First-principles data

formula; symmetry; functional; result
Pb4MoWO10; Cm, No. 8; SevenNet-0 (machine-learned potential); "unit-cell volume 600.8 Å³; number of atoms in the cell 32"
SrAgIn2Ge; I4mm, No. 107; LDA; unit cell volume (Z = 2) 233.0 Å³
Sc2InGaO6; R3, No. 146; GGA-PBEsol; cell volume V (hexagonal axes, 30 atoms) 341.4 Å³
Ta2AlGe; Immm, No. 71; r²SCAN; unit cell volume (8 atoms) 132.6 Å³
MnPd4CuNi3; Fmm2; GGA-PBEsol; "unit cell volume (Z = 4) 456.7 Å³; volume per atom 12.69 Å³"
Heusler MnNi2Sb; -; PET-OMat-S (machine-learned potential); "unit cell volume 221.6 Å³; number of formula units Z 4"
B2 RbF; -; RPBE; cell volume (Z = 1) 45.28 Å³
NaO3Br; P213, No. 198; SevenNet-l3i5 (machine-learned potential); "volume of the unit cell (20 atoms) 317.2 Å³; volume per atom 15.86 Å³"
MgTeO3; P63mc, No. 186; r2SCAN+rVV10; "cell volume V (Z = 2) 144.2 Å³; volume per atom 14.42 Å³"
GeSiC2; R3m, No. 160; PET-OMAD-S+D3(BJ) (machine-learned potential); "unit cell volume (hexagonal axes) 135.3 Å³; number of formula units Z 3"
NaLi3S2; P-4m2; r²SCAN; "volume of the unit cell 104.3 Å³; number of formula units Z 1; volume per atom 17.39 Å³"
Ba2GdInTe5; Cmc21, No. 36; rev-vdW-DF2; "unit cell volume 1302 Å³; number of atoms in the cell 36"
TiMo4Al; C2/m, No. 12; EAM (force field); "volume of the conventional unit cell 193.5 Å³; number of atoms in the cell 12"
AuSb; P21/m, No. 11; HSE06; "unit cell volume 89.40 Å³; number of atoms in the cell 4"
GeSc2Se2Te2; Imm2, No. 44; PET-OMAD-S (machine-learned potential); cell volume (14 atoms) 355.9 Å³
GeSi3; P3m1, No. 156; GGA-PBEsol; "unit cell volume 82.47 Å³; number of formula units Z 1"
LiTlThTe3; Cmcm; r2SCAN+rVV10; cell volume (Z = 4) 795.4 Å³
Zr2Ag; I4/mmm, No. 139; LDA; "unit-cell volume 119.6 Å³; number of formula units Z 2"
NaNiPd2O4; P42/mmc; r²SCAN; "unit cell volume (16 atoms) 170.4 Å³; volume per atom 10.65 Å³"
Mg2Pd3Sn2; R3m, No. 160; OFR2; "unit-cell volume (hexagonal axes) 379.7 Å³; number of atoms in the cell 21"
BaIn2Sb; P4mm, No. 99; r2SCAN+D3(BJ); "unit-cell volume 132.8 Å³; number of formula units Z 1; volume per atom 33.21 Å³"
CeAsSb; P4/nmm; r²SCAN; unit cell volume (Z = 2) 153.2 Å³
FeSb; P63/mmc; GGA-PBEsol; "unit-cell volume 66.84 Å³; number of formula units Z 2"
YCuZn4; R3m, No. 160; SevenNet-l3i5 (machine-learned potential); "cell volume V (hexagonal axes) 301.3 Å³; number of atoms in the cell 18; volume per atom 16.74 Å³"